DFT results

CaLa5Y6 [C2/m, #12] / r²SCAN / compression modulus 30 GPa